According to DFT-r2SCAN, Ti<sub>4</sub>CoHg (P4/mmm) has a volume of the conventional unit cell of 97.76 Å³, a number of atoms in the cell of 6 and a volume per atom of 16.29 Å³.
According to DFT-PBE, SrPbZrTiO<sub>6</sub> (Pmm2) has a volume of the conventional unit cell (Z = 1) of 138.9 Å³.